Sr3Nb2O8 (No. 166) / r²SCAN (remark: has imaginary modes) / minimum phonon frequency (negative if imaginary) -104 1/cm / phonon cutoff frequency 910 1/cm / highest Γ-point LO phonon wavenumber 910 1/cm
AuHfF6 (No. 139) / r²SCAN (remark: has imaginary modes) / minimum phonon frequency (negative if imaginary) -155 1/cm / phonon cutoff frequency 657 1/cm
Cs2MnCl4F2 (I4/mmm) / r2SCAN+U+rVV10 (remark: has imaginary modes) / minimum phonon frequency (negative if imaginary) -17 1/cm / phonon cutoff frequency 637 1/cm / highest Γ-point LO phonon wavenumber 637 1/cm
NaCl3 (Pnma) / r²SCAN (remark: has imaginary modes) / minimum phonon frequency (negative if imaginary) -33 1/cm / phonon cutoff frequency 390 1/cm / highest Γ-point LO phonon wavenumber 390 1/cm